Calculated properties

Crystal & Symmetry & Method & Hyperbolic spectral bandwidth Δ(ħω) [eV] & Mean imaginary part of the interband dielectric function from 800 to 2500 nm \\
\hline
CaAu8In3 & R3m & r2SCAN meta-GGA & 0.00 & 42 \\